First-principles data

When mobile electrons in swedenborgite NaBe4SbO7 is calculated with HSE06 + SOC, the Seebeck coefficient at 600 K (doping 1e+18 per cm³) is -575 μV/K, the Seebeck coefficient at 600 K (doping 1e+19 per cm³) is -380 μV/K, the Seebeck coefficient at 600 K (doping 1e+20 per cm³) is -201 μV/K and the Seebeck coefficient at 600 K (doping 1e+21 per cm³) is -63 μV/K. We ran r2SCAN with HSE06 band edges on F at the Se position in Cu2MgSiSeS3 (space group No. 8) (at the chemical potential limit most favorable to the defect) and found that its formation energy with Fermi level at valence band top (charge +1) is 0.88 eV, its formation energy with Fermi level at valence band top (charge 0) is 2.87 eV and its formation energy with Fermi level at valence band top (charge -1) is 4.24 eV. We ran r²SCAN on the neutral Sc vacancy in Sc9Mg3O2 (space group No. 164) (Wyckoff position 6i (0.17, 0.83, 0.33), Sc-rich limit) and found that its unrelaxed formation energy is 1.66 eV. When Bi2NiRuO8 (space group No. 65) is calculated with r2SCAN+U, the hole mass (along c) is 0.77 m_e, the hole mass (along a) is 1.4 m_e and the hole mass (along b) is 1.9 m_e. We ran revPBE+D3 on orthorhombic LaInO3 (space group No. 62) and found that its formation energy is -2.51 eV/atom. When Ba (space group No. 229) is calculated with r2SCAN+rVV10, the density is 3.63 g/cm³, the cohesive energy is 2.23 eV/atom and the states at Fermi level is 1.137 per eV per atom. When it is measured, the density is 3594 kg/m³ (bcc) and the cohesive energy is 177.8 kJ/mol, or 1.843 eV per atom (sublimation enthalpy). When SrCdSi (space group No. 194) is calculated with HSE06, the lowest optical phonon at the zone centre (negative if imaginary) is 70.05 cm⁻¹. When Pb4CdSe5 (space group R-3m) is calculated with PBEsol, the lattice constant a is 4.251 Å, the lattice constant c is 51.91 Å, the density is 8.192 g/cm³ and the mean distance to the nearest neighbour is 2.983 Å. We ran r2SCAN+U on LiNbO3-type LiUO3 and found that its bulk modulus is 92 GPa. When Fe3(BO3)F3 (space group No. 176) is calculated with r2SCAN+U, the hole mass (along c) is 12 m_e. We ran r²SCAN on Mo2O5 (space group No. 82) (remark: the magnetic order is undecided) and found that its magnetic moment is 0.03 μB/atom. We ran r2SCAN+rVV10 on C18H26 (space group No. 2) and found that its energy above hull is 113 meV/atom, its cohesive energy is 4.61 eV/atom and its density is 1.19 g/cm³. When (NH4)2Mn(H2P2O7)2·2H2O (space group No. 2) is calculated with r2SCAN+U+rVV10, the quadrupole coupling size (Mn) is 17.5 MHz and the highest NQR line (Mn) is 5.09 MHz. We ran r²SCAN on a (0 0 1) slab of TiPdAu2 (space group No. 59) and found that its work function is 4.73 eV. When Cd4ZnSe2S3 (space group No. 1) is calculated with Stillinger-Weber (force field), the shear modulus (Hill average) is 36.58 GPa, the Young's modulus (Hill average) is 91.79 GPa, the highest zone-centre vibration of the computed cell is 417.5 cm⁻¹, the energy of mixing from Cd4ZnS5 and Cd4ZnSe5 in the I-4 structure is 3.224 meV/atom, the Poisson's ratio (Hill average) is 0.255 and the longitudinal speed of sound in a polycrystal is 4.654 km/s. When TaIr2 (space group No. 12) is calculated with r²SCAN, the mean Bader charge (Ta) is 1.66 e and the mean Bader charge (Ir) is -0.83 e.